Calculated properties

According to r2SCAN, MgAl2SnO6 [R3] has a conventional cell volume (hexagonal axes, Z = 3) of 291.3 Å³.
According to r²SCAN+rVV10, C14H14N4S2 [P2_1/c] has a unit cell volume of 678.0 Å³ and a number of atoms in the cell of 68.
At the PBEsol level, Ru4AuGa5 [P4/mmm] shows a unit cell volume (Z = 1) of 139.0 Å³.
At the r2SCAN level, Ac2HgS4 [C2/m] shows a unit cell volume of 885.6 Å³, a number of atoms in the cell of 28 and a volume per atom of 31.63 Å³.
At the PBE+D3(BJ) level, HfSTe [P21/m] shows a cell volume V of 157.3 Å³ and a number of formula units Z of 2.
At the SG4 level, Sr5CaSSe3Te2 [Cm] shows a conventional cell volume (Z = 2) of 737.1 Å³.
At the r2SCAN level, CsMn(SCN)3 [P2_1/c] shows a conventional cell volume (44 atoms) of 994.0 Å³.
At the r²SCAN+U level, SrNi3Pd4O12 [Im-3] shows a conventional cell volume (40 atoms) of 425.2 Å³ and a volume per atom of 10.63 Å³.
At the PET-OMat-S (machine-learned potential) level, MnCo2Ni [Pmma] shows a unit cell volume of 87.78 Å³ and a number of formula units Z of 2.
According to vdW-DF-C09, monoclinic Ag2CO3 has a unit cell volume of 144.2 Å³ and a number of formula units Z of 2.
According to PET-OMat-S+D3(BJ) (machine-learned potential), C10H12P2 [P-1] (remark: doubtful: it relaxed to a cell whose proportions differ from the given one's by over 8%) has a unit cell volume of 486.9 Å³, a number of atoms in the cell of 48 and a volume per atom of 10.14 Å³.
At the r2SCAN level, PbSnSe2 [P4/nmm] shows a unit cell volume (8 atoms) of 228.0 Å³.
According to r²SCAN+rVV10, NaSbTe2 [Cc] has a volume of the conventional unit cell of 520.3 Å³ and a number of formula units Z of 4.
At the r²SCAN+rVV10 level, K2UPu2S6 [C2/m] shows a unit-cell volume of 636.7 Å³, a number of atoms in the cell of 22 and a volume per atom of 28.94 Å³.
At the r²SCAN+rVV10 level, MgCdSi2P4 [I-4] shows a volume of the conventional unit cell of 334.1 Å³ and a number of atoms in the cell of 16.
According to OFR2, MgTaPt2 [P4/mmm] has a cell volume V of 62.50 Å³ and a number of atoms in the cell of 4.
According to PBEsol, AgHg2N [P4/mmm] has a cell volume V of 96.73 Å³ and a number of atoms in the cell of 4.
At the r2SCAN level, LiBaBiS3 [Pnma] shows a cell volume (24 atoms) of 593.3 Å³.
According to r2SCAN, Ba2Zn2Al [C2/m] has a cell volume V (Z = 2) of 303.4 Å³.
According to r2SCAN, LaHfNbO6 [P312] has a unit cell volume (9 atoms) of 128.2 Å³.
According to PBEsol, InTiF5 [Imm2] has a unit cell volume (Z = 2) of 265.5 Å³.
According to MACE-MPA-0 (machine-learned potential), Nb2Mn [I4/mcm] has a volume of the conventional unit cell of 195.8 Å³, a number of atoms in the cell of 12 and a volume per atom of 16.31 Å³.
According to r²SCAN+rVV10, Tl3BBr6 [Cmc2_1] has a conventional cell volume of 1351 Å³ and a number of atoms in the cell of 40.
At the PBE level, Na2HgO2 [I4/mmm] shows a unit cell volume (10 atoms) of 162.3 Å³ and a volume per atom of 16.23 Å³.